Simulation summary

NbSeTe in P6<sub>3</sub>mc by r2SCAN+rVV10 -> cell volume (Z = 2) 150.1 Å³
GaInAsSb in Pmm2 by PET-OMAD-S (machine-learned potential) -> cell volume 113.4 Å³, number of formula units Z 1
Ir<sub>6</sub>Ge<sub>2</sub>Si in P-6 by SOGGA -> cell volume 128.8 Å³, number of formula units Z 1, volume per atom 14.31 Å³
TiTa4Re4Os in R-3m by r2SCAN -> cell volume (hexagonal axes) 477.3 Å³, number of formula units Z 3